Computed values

Task: estimate the PBEsol result for Ti4CrZn3Ga8 in #123.
Answer: ρ_calc 7.16 g/cm^3, energy above the convex hull of competing phases 35 meV per atom and N(EF) 0.35 per eV per atom

Q: What does r2SCAN+rVV10 give for Ga2BiP in I-42d?
A: The ρ_calc is 6.30 g/cm^3, the energy above the convex hull of competing phases is 57 meV per atom and the energy of cohesion is 3.24 eV/atom.